r2SCAN with HSE06 band edges gives a N interstitial in tetragonal BeCN₂ (I4̄2d, tetragonal) a full width at half maximum of the emission band at 300 K for electron capture at charge 0 of 0.92 eV.
r2SCAN with HSE06 band edges gives a N dopant on an O site in rhombohedral BaZn₃V₂O₁₀H₂ (R3̄m, rhombohedral) (site 6c at 0 0 0.21) (remark: By its imaginary polar vibration the perfect crystal would distort at 0 K, and these numbers are for the undistorted form) a full width at half maximum of the emission band at 300 K for electron capture at charge 0 of 0.59 eV.